First-principles data

compound & symmetry & case & theory & mobility of electrons at 300 K by AMSET [cm²/(V s)] & mobility of electrons at 300 K by AMSET along the second-best axis [cm²/(V s)] & share of polar phonons in the pure crystal's scattering of electrons at 300 K [%] & rate at which polar phonons scatter electrons in the pure crystal at 300 K [per ps] & mobility with 10¹⁹ electrons per cm³ at 300 K by AMSET [cm²/(V s)] & conductivity with 10¹⁹ electrons per cm³ at 300 K by AMSET [S/cm] \\
\hline
RbCu2TaTe4 & Pma2 & temperature: 300, bands: hse06, carriers: electrons, doping: 19 & AMSET without the carriers' screening of phonons (r2SCAN's bands fitted to HSE06's, with spin-orbit coupling) & 11 & 14 & 98 & 152.1 & 9 & 14 \\